First-principles data

Within r²SCAN+rVV10, Ba$_2$GeTe$_2$S$_2$ [P2$_1$/m] (evaluated at temperature T = 600 K) is found to have a lattice thermal conductivity κ$_L$ of 0.64 W m⁻¹ K⁻¹, a phonon thermal conductivity of the isotopically pure crystal of 0.65 W m⁻¹ K⁻¹, a lattice thermal conductivity at a grain size of 100 nm of 0.55 W m⁻¹ K⁻¹, a phonon thermal diffusivity D$_{ph}$ of 0.50 mm²/s, a constant-volume heat capacity of 1.28 MJ/(m³ K) and a heat-capacity-weighted mean anharmonic linewidth relative to frequency (%) of 5.5.
Within r²SCAN, CaScAlSiO$_6$ [C2] (evaluated at temperature T = 600 K) is found to have an a-axis phonon thermal conductivity κ$_{ph}$ of 3.0 W m⁻¹ K⁻¹, a κ$_L$ along b of 2.9 W m⁻¹ K⁻¹ and a phonon thermal conductivity parallel to c of 4.2 W m⁻¹ K⁻¹.
Within r²SCAN+rVV10, MgHgSe$_2$ [Cm] (evaluated at temperature T = 300 K) is found to have a lattice thermal conductivity κ$_L$ of 1.3 W m⁻¹ K⁻¹, a phonon thermal conductivity of the isotopically pure crystal of 1.3 W m⁻¹ K⁻¹, a lattice thermal conductivity at a grain size of 100 nm of 1.0 W m⁻¹ K⁻¹, a phonon thermal diffusivity D$_{ph}$ of 0.81 mm²/s, a constant-volume heat capacity of 1.58 MJ/(m³ K) and a heat-capacity-weighted mean anharmonic linewidth relative to frequency (%) of 5.6.
Al$_2$WO$_6$ [P4$_2$/mnm] (evaluated at temperature T = 600 K) was studied in r²SCAN, where its a-axis phonon thermal conductivity κ$_{ph}$ equals 6.6 W m⁻¹ K⁻¹, its κ$_L$ along b equals 6.6 W m⁻¹ K⁻¹ and its phonon thermal conductivity parallel to c equals 5.8 W m⁻¹ K⁻¹.
hexagonal antiperovskite Ba$_3$SbN [P6$_3$/mmc] (evaluated at temperature T = 300 K) was studied in r²SCAN+rVV10, where its a-axis phonon thermal conductivity κ$_{ph}$ equals 0.86 W m⁻¹ K⁻¹, its κ$_L$ along b equals 0.86 W m⁻¹ K⁻¹ and its phonon thermal conductivity parallel to c equals 2.7 W m⁻¹ K⁻¹.
Mg2ZrO4 [C2/m] (at 600 K) was studied in r²SCAN, where its a-axis phonon thermal conductivity κ$_{ph}$ equals 4.3 W m⁻¹ K⁻¹, its κ$_L$ along b equals 7.8 W m⁻¹ K⁻¹ and its phonon thermal conductivity parallel to c equals 5.6 W m⁻¹ K⁻¹.
Within r²SCAN, Cu$_2$Ga$_2$SeS$_3$ [C2] (evaluated at temperature T = 300 K) is found to have an a-axis phonon thermal conductivity κ$_{ph}$ of 9.3 W m⁻¹ K⁻¹, a κ$_L$ along b of 8.4 W m⁻¹ K⁻¹ and a phonon thermal conductivity parallel to c of 9.3 W m⁻¹ K⁻¹.
Cs$_2$Al$_2$Sb$_2$O$_7$ [P$\bar{3}$m1] (evaluated at temperature T = 600 K) was studied in r²SCAN, where its a-axis phonon thermal conductivity κ$_{ph}$ equals 1.8 W m⁻¹ K⁻¹, its κ$_L$ along b equals 1.8 W m⁻¹ K⁻¹ and its phonon thermal conductivity parallel to c equals 0.66 W m⁻¹ K⁻¹.
Within r²SCAN, SrEr$_2$S$_4$ [Pnma] (evaluated at temperature T = 300 K) is found to have a lattice thermal conductivity κ$_L$ of 2.6 W m⁻¹ K⁻¹, a phonon thermal conductivity of the isotopically pure crystal of 2.7 W m⁻¹ K⁻¹, a lattice thermal conductivity at a grain size of 100 nm of 1.8 W m⁻¹ K⁻¹, a phonon thermal diffusivity D$_{ph}$ of 1.6 mm²/s, a constant-volume heat capacity of 1.61 MJ/(m³ K) and a heat-capacity-weighted mean anharmonic linewidth relative to frequency (%) of 2.0.
ZnMnCr$_2$F$_8$ [C2/m] (evaluated at temperature T = 300 K) was studied in r²SCAN+U, where its a-axis phonon thermal conductivity κ$_{ph}$ equals 3.7 W m⁻¹ K⁻¹, its κ$_L$ along b equals 4.5 W m⁻¹ K⁻¹ and its phonon thermal conductivity parallel to c equals 4.4 W m⁻¹ K⁻¹.
CaB6O10 [P21/c] (at 600 K) was studied in r²SCAN, where its a-axis phonon thermal conductivity κ$_{ph}$ equals 1.4 W m⁻¹ K⁻¹, its κ$_L$ along b equals 2.2 W m⁻¹ K⁻¹ and its phonon thermal conductivity parallel to c equals 1.6 W m⁻¹ K⁻¹.
Within r²SCAN, ErTaO$_4$ (erbium tantalate) [C2/c] (evaluated at temperature T = 300 K) is found to have an a-axis phonon thermal conductivity κ$_{ph}$ of 7.0 W m⁻¹ K⁻¹, a κ$_L$ along b of 4.5 W m⁻¹ K⁻¹ and a phonon thermal conductivity parallel to c of 6.8 W m⁻¹ K⁻¹.